Computed values

According to r2SCAN, against HSE06's band edges, V_H in Ge2N3H [Cmc2_1] has an acceptor level position above E_v of 1.93 eV and a deepest defect level measured from the nearest band edge of 1.93 eV.

At the r²SCAN level, magnesium aluminate [P3m1] (at a temperature of 600 K) shows a phonon frequency at which cumulative κ_lat reaches 50% of the total of 111 cm⁻¹ and a phonon frequency at which cumulative κ_lat reaches 90% of the total of 210 cm⁻¹.